First-principles data

Compound; Symmetry; System; Theory; Cost of replacing a hole by a proton [eV]
HfTiO4; C2/c; H at an interstitial site; derived from the study of a defect (r²SCAN, against HSE06's band edges), and from the study of self-trapping (r²SCAN, with the carrier's self-interaction removed); -1.54